DFT results

## BiCuPdS₃ (100) (#19), outermost layer Bi, subsurface a half layer of S, Bi, Cu, 2 Pd, Cu and 6 S, from the bulk band edges
hybrid DFT (HSE06) results
conduction band minimum below the vacuum level: 3.09 eV